{"formula": "KBa4C12H8", "sg": "P-3m1", "xc": "r2SCAN+rVV10", "calculated density [g/cm^3]": 3.30, "decomposition energy ΔEd (compound minus competing phases) [meV/atom]": 58, "cohesive energy per atom [eV atom⁻¹]": 5.12, "DOS at the Fermi level [per eV per atom]": 0.12}
{"formula": "amorphous Ge19Se69.7Te11.3", "xc": "a learned potential", "mass density (ρ) [g/cm^3]": 4.199, "atomic density [atoms/nm³]": 30.362, "average coordination number": 2.390}
{"formula": "Mo52Zr36Co12 metallic glass", "xc": "r2SCAN", "remark": "a learned potential made the glass", "mass density (ρ) [g/cm^3]": 8.39}
{"formula": "tin telluride (SnTe)", "sg": "Pnma", "xc": "rev-vdW-DF2", "calculated density [g/cm^3]": 6.37, "decomposition energy ΔEd (compound minus competing phases) [meV/atom]": 28, "observed": "SnTe (cubic, Fm-3m): density 6.5 g/cm³ (298 K)"}